DFT results

DFT-r2SCAN gives SrNiGa4 (Cmcm) a Ni 3d orbital occupancy per atom of 8.9, a mean energy of the filled nickel 3d states measured from the Fermi level of -2.13 eV, a Ga 4s orbital occupancy per atom of 1.2, a mean energy of the filled gallium 4s states measured from the Fermi level of -6.03 eV, a Ga 4p orbital occupancy per atom of 2.2 and a mean energy of the filled gallium 4p states measured from the Fermi level of -3.05 eV.
DFT-r2SCAN predicts that Ni8Te (I4/mmm) has a second-order elastic constant C11 of 305 GPa, a second-order elastic constant C12 of 104 GPa, a second-order elastic constant C13 of 151 GPa, a second-order elastic constant C33 of 273 GPa, a second-order elastic constant C44 of 99.5 GPa and a second-order elastic constant C66 of 47.4 GPa.
r2SCAN + spin-orbit coupling predicts that Sr2CrN3 (P-1) (remark: The undoped crystal's own electrons and holes change the coefficient by 10 μV/K or more up to 10¹⁸ per cm³ at 600 K and up to 10¹⁹ at 900 K, and the second set's often at heavier doping and lower temperature too. Those values, of which some even have their sign reversed, hang on the gap, and on giving electrons and holes the same relaxation time. r2SCAN usually makes a gap too narrow. HSE06 gives these bands a gap of 1.94 eV) has an intrinsic σ/τ along the most conductive axis at 600 K of 0.0033 ×10¹⁸ per Ω m s, an intrinsic σ/τ along the most conductive axis at 900 K of 0.098 ×10¹⁸ per Ω m s, an undoped electrical conductivity over relaxation time along the second principal axis at 600 K of 0.0015 ×10¹⁸ per Ω m s, an undoped electrical conductivity over relaxation time along the second principal axis at 900 K of 0.043 ×10¹⁸ per Ω m s, an electrical conductivity divided by relaxation time (undoped, third-best conducting axis, 600 K) of 0.00086 ×10¹⁸ per Ω m s and an electrical conductivity divided by relaxation time (undoped, third-best conducting axis, 900 K) of 0.026 ×10¹⁸ per Ω m s.
AMSET without the carriers' screening of phonons (r2SCAN's bands fitted to HSE06's, with spin-orbit coupling) gives ordered Hg0.2Cd0.8Te (R3m) a Fröhlich scattering fraction for holes in the impurity-free crystal at 600 K of 93 %, a ratio of the maximum p-type power factor along the best axis to the worst-axis power factor at the same carrier concentration (AMSET, 600 K) of 1.8, a maximum p-type power factor along the best axis at 600 K from AMSET of 6.4 μW/(cm K²), a σ (p = 10¹⁹ cm⁻³, 600 K, AMSET) of 32 S/cm and an AMSET carrier mobility at a p-type doping level of 10¹⁹ cm⁻³ and T = 600 K of 20 cm2/V·s.
MS2 predicts that InAl2NP2 (I-4m2) (+2.25% shear strain between [100] and [001]) has a calculated energy gap of 0.60 eV.
r2SCAN+rVV10 gives V6O13 (C2/m) an orientation-averaged shear modulus G of 75.4 GPa, an effective isotropic Young modulus Y of 200 GPa, an isotropic Poisson's ratio of 0.326, an elastic modulus C11 of 330 GPa, an elastic modulus C12 of 164 GPa and an elastic modulus C13 of 105 GPa.
DFT-HSE06 predicts that a V_La center in amorphous La2O3 (mean over sites) (remark: this method failed its lab check; a learned potential made the glass) has a (−1/−2) level relative to the valence band maximum of 2.31 eV, a (−1/−2) level's depth below the conduction band minimum of 2.50 eV, a (−2/−3) level relative to the valence band maximum of 1.00 eV, a (−2/−3) level's depth below the conduction band minimum of 3.80 eV, a (−1/−3) level relative to the valence band maximum of 1.66 eV and a (−1/−3) level's depth below the conduction band minimum of 3.15 eV.
r2SCAN+rVV10 predicts that C20H12FeN8Pt (P-1) has a me* at 4° from b of 9.8 mₑ.
DFT-r2SCAN gives Mg6PdAg2 (P-3m1) an E_form of -0.25 eV atom⁻¹.
r2SCAN+rVV10 gives Ba2ZnSb2 (Ibam) a magnetization M of 0.00 μ_B/atom.
DFT-r2SCAN predicts that CoNiPd (I4mm) has a 450 nm reflectance of 60 %, a 550 nm reflectance of 73 %, a 633 nm reflectance of 73 % and a 650 nm reflectance of 73 %.
EAM (force field) gives ZrTiAg (P4/nmm) a frequency of the lowest Γ-point optical mode (negative values denote imaginary frequencies) of 69.09 cm^-1.